First-principles data

Al9Ir3Sr2 (C2/c) | DFT (r2SCAN) | Sr 4d contribution to N(E_F) in states per eV per Sr atom: 0.49 | Ir 5d contribution to N(E_F) in states per eV per Ir atom: 0.31 | Al 3p contribution to N(E_F) in states per eV per Al atom: 0.27
Ni6Y2SiB (R-3m) | DFT (r2SCAN) | Y 4d contribution to N(E_F) in states per eV per Y atom: 0.48 | Ni 3d contribution to N(E_F) in states per eV per Ni atom: 0.74 | Si 3p contribution to N(E_F) in states per eV per Si atom: 0.79 | B 2p contribution to N(E_F) in states per eV per B atom: 0.19
MnScGe (Pnma) | DFT (r2SCAN) | Sc 3d contribution to N(E_F) in states per eV per Sc atom: 0.87 | Mn 3d contribution to N(E_F) in states per eV per Mn atom: 0.70 | Ge 4s contribution to N(E_F) in states per eV per Ge atom: 0.008 | Ge 4p contribution to N(E_F) in states per eV per Ge atom: 0.14
AgY2Se (R-3m) | r2SCAN+rVV10 | Y 4d contribution to N(E_F) in states per eV per Y atom: 0.97 | Ag 4d contribution to N(E_F) in states per eV per Ag atom: 0.072 | Se 4p contribution to N(E_F) in states per eV per Se atom: 0.050
AlGa4Au3La2 (P-4m2) | DFT (r2SCAN) | La 5d contribution to N(E_F) in states per eV per La atom: 0.63 | La 4f contribution to N(E_F) in states per eV per La atom: 0.096 | Au 5d contribution to N(E_F) in states per eV per Au atom: 0.087 | Ga 4s contribution to N(E_F) in states per eV per Ga atom: 0.036 | Ga 4p contribution to N(E_F) in states per eV per Ga atom: 0.31 | Al 3p contribution to N(E_F) in states per eV per Al atom: 0.16
NpP (neptunium phosphide) (Fm-3m) | DFT (r2SCAN) | Np 6d contribution to N(E_F) in states per eV per Np atom: 0.23 | Np 5f contribution to N(E_F) in states per eV per Np atom: 0.38 | P 3p contribution to N(E_F) in states per eV per P atom: 0.066
InZn2Ag8 (C2/m) | DFT (r2SCAN) | Ag 4d contribution to N(E_F) in states per eV per Ag atom: 0.038 | Zn 3d contribution to N(E_F) in states per eV per Zn atom: 0.004 | In 5s contribution to N(E_F) in states per eV per In atom: 0.11 | In 5p contribution to N(E_F) in states per eV per In atom: 0.51
Mn4Nb3Hf (P4/mmm) | DFT (r2SCAN) | Hf 5d contribution to N(E_F) in states per eV per Hf atom: 0.15 | Nb 4d contribution to N(E_F) in states per eV per Nb atom: 0.20 | Mn 3d contribution to N(E_F) in states per eV per Mn atom: 0.65
Bi2Au2Sb (R-3m) | r2SCAN+rVV10 | Au 5d contribution to N(E_F) in states per eV per Au atom: 0.12 | Bi 6s contribution to N(E_F) in states per eV per Bi atom: 0.037 | Bi 6p contribution to N(E_F) in states per eV per Bi atom: 0.65 | Sb 5s contribution to N(E_F) in states per eV per Sb atom: 0.035 | Sb 5p contribution to N(E_F) in states per eV per Sb atom: 0.65
Sr2Ca6Mn8O21 (P1) | r2SCAN+U | Sr 4d contribution to N(E_F) in states per eV per Sr atom: 0.018 | Ca 3d contribution to N(E_F) in states per eV per Ca atom: 0.006 | Mn 3d contribution to N(E_F) in states per eV per Mn atom: 0.22 | O 2p contribution to N(E_F) in states per eV per O atom: 0.073
Ir5RhLa8 (I-4) | DFT (r2SCAN) | La 5d contribution to N(E_F) in states per eV per La atom: 0.64 | La 4f contribution to N(E_F) in states per eV per La atom: 0.065 | Rh 4d contribution to N(E_F) in states per eV per Rh atom: 0.20 | Ir 5d contribution to N(E_F) in states per eV per Ir atom: 0.21
AmLi4As2 (R-3m) | DFT (r2SCAN) | Am 6d contribution to N(E_F) in states per eV per Am atom: 0.22 | Am 5f contribution to N(E_F) in states per eV per Am atom: 0.67 | As 4s contribution to N(E_F) in states per eV per As atom: 0.002 | As 4p contribution to N(E_F) in states per eV per As atom: 0.078
Mn2Pt9Zn (P4/mmm) | DFT (r2SCAN) | Mn 3d contribution to N(E_F) in states per eV per Mn atom: 0.27 | Pt 5d contribution to N(E_F) in states per eV per Pt atom: 0.81 | Zn 3d contribution to N(E_F) in states per eV per Zn atom: 0.011
IrMoNb2 (P4/mmm) | DFT (r2SCAN) | Nb 4d contribution to N(E_F) in states per eV per Nb atom: 0.70 | Mo 4d contribution to N(E_F) in states per eV per Mo atom: 0.33 | Ir 5d contribution to N(E_F) in states per eV per Ir atom: 0.66
Co2Na5S5 (I4mm) | DFT (r2SCAN) | Co 3d contribution to N(E_F) in states per eV per Co atom: 0.75 | S 3p contribution to N(E_F) in states per eV per S atom: 0.15
K2U2HfSe6 (C2/m) | r2SCAN+rVV10 | U 6d contribution to N(E_F) in states per eV per U atom: 0.019 | U 5f contribution to N(E_F) in states per eV per U atom: 0.19 | Hf 5d contribution to N(E_F) in states per eV per Hf atom: 0.022 | Se 4p contribution to N(E_F) in states per eV per Se atom: 0.010